First-principles data

- PtGeSe in #29, substitutional Cl impurity at the Se site: r2SCAN with HSE06 band edges (remark: further charges may be stable) transition level above valence band (+1/0) 0.85 eV, transition level below conduction band (+1/0) 0.01 eV
- InGa$_7$Sb$_8$ in #216, In 3d5/2 core level: HSE06 binding energy from the valence band top 441.45 eV
- NaGdP2S6 in P-1: r2SCAN field gradient Vzz (Na) 0.72 ×10²¹ V/m², field gradient's asymmetry (Na) 0.85, quadrupole coupling size (Na) 1.82 MHz, highest NQR line (Na) 1.01 MHz, field gradient Vzz (Gd) -7.27 ×10²¹ V/m², field gradient's asymmetry (Gd) 0.88
- Hf$_2$PS$_2$ in #166: r2SCAN+rVV10 colour CIELAB (L*) 66, colour CIELAB (a*) 16, colour CIELAB (b*) 17, colour CIELAB (C*) 23
- ZnSn(SO$_4$)$_2$ in #148: r2SCAN energy above hull 65 meV/atom, cohesive energy 4.26 eV/atom, density 4.42 g/cm³, formation energy with spin-orbit coupling -1.471 eV/atom
- LaZnSi in #47: r2SCAN states at the Fermi level per eV per atom of its element (La 5d) 1.16, states at the Fermi level per eV per atom of its element (La 4f) 0.070, states at the Fermi level per eV per atom of its element (Zn 3d) 0.016, states at the Fermi level per eV per atom of its element (Si 3p) 0.12
- Ir3InGa2 in P4/mmm: r2SCAN resistivity times mean free path along worst axis 15.8 ×10⁻¹⁶ Ω m²
- Y$_2$Ni$_3$CuGa$_4$ in #115: r2SCAN width of hyperbolic range 0.00 eV, mean interband ε2 from 800 to 2500 nm 32